r2SCAN+rVV10 gives Li1 Sb1 Sr1 (space group Pnma, #62) a density of 4.41 g/cm³, an energy above competing phases of -93 meV/atom and a cohesive energy of 3.26 eV/atom.
r2SCAN meta-GGA predicts that NiCrF6 (space group R-3) has a density of 4.09 g/cm³, an energy above competing phases of -46 meV/atom and a cohesive energy of 4.25 eV/atom.
r2SCAN meta-GGA gives Cu2 Ge1 O4 (space group C2/m, #12) a density of 5.88 g/cm³ and a cohesive energy of 4.39 eV/atom.
r2SCAN meta-GGA predicts that As2 Cs2 Pt1 (space group Pnma, #62) has a density of 5.64 g/cm³, an energy above competing phases of -29 meV/atom and a cohesive energy of 3.21 eV/atom.
GGA-PBEsol gives Mo1 N1 W1 (space group I-4m2, #119) a density of 13.74 g/cm³, a mean distance to the nearest neighbour of 2.086 Å, a lattice constant a of 4.228 Å, a lattice constant c of 7.943 Å and a mean distance from the W site to its 3 nearest neighbours of 2.100 Å.
r2SCAN meta-GGA gives La3 Pt1 Si6 (space group Cmcm, #63) a density of 6.19 g/cm³, an energy above competing phases of -9 meV/atom, a cohesive energy of 5.42 eV/atom and a states at Fermi level of 0.30 per eV per atom.
r2SCAN meta-GGA gives Cd1 F6 Rb1 Sc1 (space group F-43m, #216) a density of 3.88 g/cm³ and a cohesive energy of 4.64 eV/atom.
r2SCAN meta-GGA gives Ca1 Cd1 F8 U1 (space group I-4m2, #119) a density of 5.50 g/cm³ and a cohesive energy of 5.04 eV/atom.
r2SCAN+rVV10 gives Rb2TlInS4 (space group C222) a density of 4.66 g/cm³, an energy above competing phases of 27 meV/atom and a cohesive energy of 3.33 eV/atom.
Experiment gives ZrO2 (P42/nmc) a density of 6.1 g/cm³ (tetragonal, high-temperature form). Experiment gives ZrO2 (P21/c) a cohesive energy of 7.59 eV per atom (atomization enthalpy at 298 K, from measured heats, thermochemical cycle). r2SCAN+rVV10 gives tetragonal zirconium(IV) oxide a density of 6.09 g/cm³, an energy above competing phases of 20 meV/atom and a cohesive energy of 7.67 eV/atom.
GGA-PBE predicts that LaCo4B (space group P6/mmm) has a density of 8.20 g/cm³, an energy above competing phases of 26 meV/atom, a cohesive energy of 5.30 eV/atom and a states at Fermi level of 1.09 per eV per atom.
As measured, In1 Li1 (Fd-3m) has a density of 5.158 g/cm³ (single crystal, 293 K). r2SCAN meta-GGA gives In1 Li1 (space group Fd-3m, #227) a density of 5.08 g/cm³, an energy above competing phases of 12 meV/atom, a cohesive energy of 2.35 eV/atom and a states at Fermi level of 0.16 per eV per atom.
r2SCAN+rVV10 gives La2 Mg3 Sb4 (space group P-3m1, #164) a density of 4.90 g/cm³, an energy above competing phases of 27 meV/atom and a cohesive energy of 3.71 eV/atom.
r2SCAN meta-GGA gives C4 Cu1 Sc3 (space group Immm, #71) a density of 4.46 g/cm³, a cohesive energy of 6.24 eV/atom and a states at Fermi level of 0.315 per eV per atom.
r2SCAN meta-GGA predicts that Mn4CrS5 (space group Cmc21) has a density of 3.39 g/cm³, an energy above competing phases of 72 meV/atom and a cohesive energy of 4.12 eV/atom.
r2SCAN+U predicts that Cr1 Cs1 Cu1 F6 (space group Imma, #74) has a density of 4.36 g/cm³ and an energy above competing phases of -20 meV/atom.
r2SCAN+rVV10 gives Bi1 Cr2 O8 Rb1 (space group C2/m, #12) a density of 4.26 g/cm³ and a cohesive energy of 4.66 eV/atom.
r2SCAN meta-GGA predicts that As4 Ba4 Co1 Cr1 (space group P-1, #2) has a density of 5.25 g/cm³, a cohesive energy of 3.76 eV/atom and a states at Fermi level of 0.274 per eV per atom.
vdW-DF-cx gives Nb1 S2 Sb2 (space group P-6m2, #187) a density of 5.81 g/cm³, an energy above competing phases of 75 meV/atom and a states at Fermi level of 0.63 per eV per atom.
GGA-PBE predicts that C15 SmRh2 has a density of 10.73 g/cm³, an energy above competing phases of -99 meV/atom and a states at Fermi level of 0.48 per eV per atom.
r2SCAN+rVV10 gives Br2 Fr1 Ra2 Sb1 (space group P-3m1, #164) a density of 6.55 g/cm³ and an energy above competing phases of 76 meV/atom.
As measured, Ti (P63/mmc) has a density of 4.51 g/cm³ (α, hcp, 293 K) and a = 2.95, c = 4.68 Å (hcp, 298 K). GGA-PBEsol gives alpha-titanium (space group P63/mmc, #194) a density of 4.754 g/cm³, a mean distance to the nearest neighbour of 2.842 Å, a lattice constant a of 2.899 Å, a lattice constant c of 4.595 Å and a mean distance from the Ti site to its 12 nearest neighbours of 2.871 Å.
vdW-DF-cx gives Rb1 S1 Tl1 (space group P3m1, #156) a density of 5.32 g/cm³ and an energy above competing phases of 39 meV/atom.
r2SCAN meta-GGA gives Li1 O2 Tl1 (space group I41/amd, #141) a density of 8.46 g/cm³, an energy above competing phases of 33 meV/atom and a cohesive energy of 3.57 eV/atom.
When In2S3 (I41/amd) is measured, the density is 4.63 g/cm³. optB86b-vdW predicts that diindium trisulfide (space group P-3m1, #164) has a density of 4.43 g/cm³ and an energy above competing phases of 28 meV/atom.
r2SCAN meta-GGA gives As1 Li1 Pt1 (space group P63/mmc, #194) a density of 10.13 g/cm³, a cohesive energy of 3.97 eV/atom and a states at Fermi level of 0.34 per eV per atom.
r2SCAN meta-GGA gives As1 Hf3 Se3 (space group P63/m, #176) a density of 8.10 g/cm³, an energy above competing phases of 35 meV/atom, a cohesive energy of 5.56 eV/atom and a states at Fermi level of 0.55 per eV per atom.
r2SCAN+U predicts that Mg1 Ni1 O6 Re2 (space group R3, #146) has a density of 8.61 g/cm³.
r2SCAN meta-GGA gives Ag1 Ba2 Cu3 (space group P-3m1, #164) a density of 5.97 g/cm³, a cohesive energy of 3.14 eV/atom and a states at Fermi level of 0.545 per eV per atom.
In experiments on HgAl2S4 (Fd-3m), the density is 4.68 g/cm³ (spinel, metastable high-pressure phase, X-ray density). r2SCAN meta-GGA gives spinel HgAl2S4 a density of 4.63 g/cm³, an energy above competing phases of 19 meV/atom and a cohesive energy of 3.75 eV/atom.
r2SCAN+rVV10 gives barium imide (space group P4/nmm, #129) a density of 5.51 g/cm³, an energy above competing phases of 114 meV/atom and a cohesive energy of 3.79 eV/atom.
r2SCAN meta-GGA gives Cs4 O7 P2 (space group Cm, #8) a density of 4.06 g/cm³, an energy above competing phases of 28 meV/atom and a cohesive energy of 4.64 eV/atom.